First-principles data

| Formula | Symmetry | Case | Theory | Remark | Result |
|---|---|---|---|---|---|
| layered perovskite Ca₂Nb₂O₇ | P2₁ | - | DFT (r2SCAN) | signs depend on the cell's orientation | linear electro-optic coefficient r63 -0.24 pm/V; linear electro-optic coefficient r52 -0.09 pm/V |
| Sc₂Rh₅GaB₂ | P4/mbm | - | DFT (r2SCAN) | - | electron occupation of the 4p subshell per gallium atom 2.3; occupied Ga 4p band center relative to the Fermi level -3.55 eV; electron occupation of the 2p subshell per boron atom 2.5; occupied B 2p band center relative to the Fermi level -4.47 eV |
| Sr₄CdF₁₀ | I4/m | - | DFT (r2SCAN) | - | average electron effective mass 0.67 mₑ |
| MgTi₃CN₃ | Pm3̄m | - | DFT (r2SCAN) | - | density ρ 4.78 g/cm3; energy above the lowest-energy combination of other phases -9 meV atom⁻¹; cohesive energy 6.26 eV atom⁻¹; electronic density of states at the Fermi level N(E_F) 0.15 per eV per atom |
| ScNb₃Fe₈ | P3m1 | double counting: fixed, bands: pbesol, kelvin: 600 | PBEsol+DMFT at 600 K with a fixed double counting | - | proportion of states on the magnetic ions at the poorer edge of the DMFT band gap, defined as 0 if the gap is absent or set by a broad band 0.00 % |
| Ca2Mn2N3 | C2/m | - | DFT (r2SCAN) | - | shear modulus μ 63.9 GPa; Young's modulus 160 GPa; Poisson's ratio ν 0.25; density ρ 4.14 g/cm3; bulk modulus −V(∂P/∂V) 108 GPa; universal anisotropy index (5G_V/G_R + K_V/K_R − 6) 0.38 |
| Pt4Zn3Ga | C2/m | Al substituting for Ga, 1 in 4 | r2SCAN+D3(BJ) | - | density of electronic states g(E) within roughly 0.4 eV on either side of the Fermi level 0.203 states/eV per atom |
| CsCl-type VTc(110)/rhombohedral InF₃(101̄4) | - | - | r2SCAN+rVV10 with HSE06 band edges | this method failed a lab check: a barrier's change between two metals on one substrate | E_c − E_F at the interface 1.54 eV; E_F − E_v at the interface 4.89 eV |
| cubic HfC(100)/cubic ZnTe(110) | - | - | r2SCAN+rVV10 | - | shortest interfacial contact distance 1.99 Å; interface dipole Δ -0.40 eV |
| Sr2PtO4 | I41/acd | - | DFT (r2SCAN) | - | VB1–VB2 splitting 0.00 eV |
| cubic AuZn(111)/β-Ta₂N(0001) | - | - | r2SCAN+rVV10 | - | ideal work of separation 3.61 J/m^2; shortest interfacial contact distance 2.68 Å; V_CPD -0.33 eV |
| Ta₅Mn₄Ru | P4/mmm | - | DFT (r2SCAN) | - | magnetic moment per atom 0.0 Bohr magnetons per atom |